First-principles data

At the PBEsol with spin–orbit coupling level, SrPtIn6 in P4/mmm shows a critical temperature T_c (Coulomb pseudopotential μ* = 0.10) of 0.27 K and a critical temperature T_c (Coulomb pseudopotential μ* = 0.16) of 0.00 K.
At the PBEsol with spin–orbit coupling level, tetragonal AlHfRh4Zn2 in P4/mmm shows a critical temperature T_c (Coulomb pseudopotential μ* = 0.10) of 0.00 K and a critical temperature T_c (Coulomb pseudopotential μ* = 0.16) of 0.00 K.
According to r²SCAN, ThCr2Si2-type BaRh2As2 in I4/mmm has a critical temperature T_c (Coulomb pseudopotential μ* = 0.10) of 1.9 K and a critical temperature T_c (Coulomb pseudopotential μ* = 0.16) of 0.60 K.
At the r²SCAN level, monoclinic As4S3Sc8 in C2/m shows a critical temperature T_c (Coulomb pseudopotential μ* = 0.10) of 0.16 K and a critical temperature T_c (Coulomb pseudopotential μ* = 0.16) of 0.00 K.